With r2SCAN meta-GGA, we obtain for GaTi3C2 (P6_3/mmc) an elastic constant (C11) of 383 GPa, an elastic constant (C12) of 85.1 GPa, an elastic constant (C13) of 76.3 GPa, an elastic constant (C33) of 318 GPa and an elastic constant (C44) of 126 GPa.
With r2SCAN meta-GGA, we obtain for Ag2CuMg4 (R-3m) an elastic constant (C11) of 103 GPa, an elastic constant (C12) of 46.2 GPa, an elastic constant (C13) of 34.3 GPa, an elastic constant (C33) of 92.6 GPa, an elastic constant (C44) of 25.0 GPa and an elastic constant (C14) of -5.3 GPa.
With r2SCAN meta-GGA, we obtain for Cr2V2C3 (C2/m) an elastic constant (C11) of 380 GPa, an elastic constant (C12) of 118 GPa, an elastic constant (C13) of 95.6 GPa, an elastic constant (C22) of 404 GPa, an elastic constant (C23) of 92.0 GPa and an elastic constant (C33) of 414 GPa.
Calculations on Ti2YLaO6 (Pmc2_1) with r2SCAN+U yield an elastic constant (C11) of 241 GPa, an elastic constant (C12) of 121 GPa, an elastic constant (C13) of 151 GPa, an elastic constant (C22) of 283 GPa, an elastic constant (C23) of 151 GPa and an elastic constant (C33) of 232 GPa.
Calculations on C12H12N2O4 (P-1) with r2SCAN+rVV10 yield an elastic constant (C45) of 5.8 GPa, an elastic constant (C46) of 1.0 GPa and an elastic constant (C56) of 0.8 GPa.
With r2SCAN meta-GGA, we obtain for Fe2La2Ge2N (C2/m) an elastic constant (C46) of 10.3 GPa.
With r2SCAN meta-GGA, we obtain for NbBi2AgO6 (P2_1/c) an elastic constant (C11) of 183 GPa, an elastic constant (C12) of 49.5 GPa, an elastic constant (C13) of 78.2 GPa, an elastic constant (C22) of 70.3 GPa, an elastic constant (C23) of 55.8 GPa and an elastic constant (C33) of 147 GPa.
Calculations on GaCo5Ti4 (P4/mmm) with r2SCAN meta-GGA yield an elastic constant (C11) of 276 GPa, an elastic constant (C12) of 109 GPa, an elastic constant (C13) of 108 GPa, an elastic constant (C33) of 279 GPa, an elastic constant (C44) of 96.5 GPa and an elastic constant (C66) of 102 GPa.
Calculations on Ga4Mg2Ca3 (C2/m) with r2SCAN meta-GGA yield an elastic constant (C11) of 58.2 GPa, an elastic constant (C12) of 33.6 GPa, an elastic constant (C13) of 24.1 GPa, an elastic constant (C22) of 98.6 GPa, an elastic constant (C23) of 25.5 GPa and an elastic constant (C33) of 77.1 GPa.
With r2SCAN meta-GGA, we obtain for AlCuNi3Y (P2/m) an elastic constant (C44) of 70.8 GPa, an elastic constant (C55) of 66.6 GPa, an elastic constant (C66) of 67.0 GPa, an elastic constant (C15) of -9.8 GPa, an elastic constant (C25) of 6.5 GPa and an elastic constant (C35) of 4.7 GPa.
With r2SCAN meta-GGA, we obtain for Mo8W2Sc (C2/m) an elastic constant (C46) of -1.2 GPa.
Calculations on SnMgAsP (Cc) with r2SCAN+rVV10 and r2SCAN yield an elastic constant (C11) of 99.0 GPa, an elastic constant (C12) of 30.9 GPa, an elastic constant (C13) of 49.3 GPa, an elastic constant (C22) of 98.9 GPa, an elastic constant (C23) of 49.4 GPa and an elastic constant (C33) of 79.7 GPa.
Calculations on Cr2CoNi (Pmmm) with r2SCAN meta-GGA yield an elastic constant (C44) of 119 GPa, an elastic constant (C55) of 165 GPa and an elastic constant (C66) of 120 GPa.
Calculations on Al2CaSr (Amm2) with r2SCAN meta-GGA yield an elastic constant (C44) of 21.5 GPa, an elastic constant (C55) of 18.1 GPa and an elastic constant (C66) of 29.3 GPa.
Calculations on In2Zn2Sr3 (C2/m) with r2SCAN meta-GGA yield an elastic constant (C11) of 58.0 GPa, an elastic constant (C12) of 25.4 GPa, an elastic constant (C13) of 20.5 GPa, an elastic constant (C22) of 31.9 GPa, an elastic constant (C23) of 30.2 GPa and an elastic constant (C33) of 53.2 GPa.
Calculations on juangodoyite Na2CuC2O6 with r2SCAN meta-GGA yield an elastic constant (C46) of 0.8 GPa.
Calculations on La2SrTe3 (Immm) with r2SCAN+rVV10 yield an elastic constant (C11) of 85.7 GPa, an elastic constant (C12) of 11.6 GPa, an elastic constant (C13) of 58.2 GPa, an elastic constant (C22) of 132 GPa, an elastic constant (C23) of 12.3 GPa and an elastic constant (C33) of 86.4 GPa.
Calculations on GaRh6Mn (P4/mmm) with r2SCAN meta-GGA yield an elastic constant (C11) of 392 GPa, an elastic constant (C12) of 115 GPa, an elastic constant (C13) of 191 GPa, an elastic constant (C33) of 312 GPa, an elastic constant (C44) of 146 GPa and an elastic constant (C66) of 52.2 GPa.
With r2SCAN+U, we obtain for WVZn2O6 (P2_1/c) an elastic constant (C44) of 68.6 GPa, an elastic constant (C55) of 78.2 GPa, an elastic constant (C66) of 106 GPa, an elastic constant (C15) of 13.3 GPa, an elastic constant (C25) of 1.4 GPa and an elastic constant (C35) of -4.2 GPa.
With r2SCAN+rVV10, we obtain for HAsTeO5 (P21/c) an elastic constant (C44) of 21.6 GPa, an elastic constant (C55) of 23.1 GPa, an elastic constant (C66) of 23.0 GPa, an elastic constant (C15) of 7.0 GPa, an elastic constant (C25) of -4.4 GPa and an elastic constant (C35) of 6.3 GPa.
With r2SCAN meta-GGA, we obtain for PON (I212121) an elastic constant (C44) of 62.8 GPa, an elastic constant (C55) of 71.8 GPa and an elastic constant (C66) of 53.1 GPa.
With r2SCAN+rVV10, we obtain for CdGdCsTe3 (Cmcm) an elastic constant (C44) of 8.0 GPa, an elastic constant (C55) of 17.7 GPa and an elastic constant (C66) of 14.9 GPa.
Calculations on VSc2C2 (C2/c) with r2SCAN meta-GGA yield an elastic constant (C11) of 327 GPa, an elastic constant (C12) of 70.1 GPa, an elastic constant (C13) of 80.7 GPa, an elastic constant (C22) of 210 GPa, an elastic constant (C23) of 66.5 GPa and an elastic constant (C33) of 325 GPa.
Calculations on Ti8NiAg3 (P4/mmm) with r2SCAN meta-GGA yield an elastic constant (C11) of 217 GPa, an elastic constant (C12) of 55.3 GPa, an elastic constant (C13) of 111 GPa, an elastic constant (C33) of 154 GPa, an elastic constant (C44) of 81.4 GPa and an elastic constant (C66) of 39.3 GPa.